According to r²SCAN with HSE06 band edges, a Co_Ti center in SrTiO3 (space group R-3c, No. 167) (remark: further charges may be stable; By its imaginary polar vibration the perfect crystal would distort at 0 K, and these numbers are for the undistorted form) has a (+/2+) CTL above the VBM of 0.74 eV, a (+/2+) CTL below the CBM of 2.66 eV, a (0/+) CTL above the VBM of 0.96 eV, a donor ionization energy (0/+) of 2.44 eV, an acceptor ionization energy (-/0) of 1.23 eV and a (-/0) CTL below the CBM of 2.17 eV.
At the r2SCAN level, CaCoZnGa2 (space group P4/mmm, No. 123) shows a net spin moment of 0.2 μB/atom.
According to PET-OMAD-S (machine-learned potential), Tl2PbBr4 (space group C2/m, No. 12) (-1.2% uniaxial deformation along [100]) has a volume of 35 Å³ per atom.
At the r2SCAN level, GaB2As3 (space group P6_3mc, No. 186) (biaxially strained by -0.5% in the (0001) plane) shows a volume of 16 Å³ per atom.
At the PBEsol level, Ge substituting for As in InAsS4 (space group I-4) (1 in 5) shows a substitutional energy of 0.0 eV.
At the r²SCAN and r²SCAN+rVV10 level, CdZnTe2 (space group I-42d) (remark: signs depend on the cell's orientation) shows a linear electro-optic coefficient r63 of -4.62 pm/V and a linear electro-optic coefficient r41 of -4.56 pm/V.
According to r2SCAN, BaAl2PbO6 (space group R-3, No. 148) has a wavenumber of the lowest-lying optical phonon at the Brillouin zone centre (negative if imaginary) of 67.97 cm⁻¹.
At the r²SCAN+rVV10 level, C2H6AlBr3Te (space group Pbcm, No. 57) shows a Vzz(Te) of -50.9 ×10²¹ V/m² and an EFG asymmetry parameter η at the Te site of 0.60.